{"formula": "Ba4Zn", "sg": "Pm-3m, no. 221", "xc": "r2SCAN meta-GGA", "Zn-site V_zz [×10²¹ V/m²]": 0.00}
{"formula": "CsCuZnSe2", "sg": "Cmme", "xc": "r2SCAN+rVV10", "Se-site V_zz [×10²¹ V/m²]": 4.83, "quadrupole asymmetry parameter for selenium": 0.38}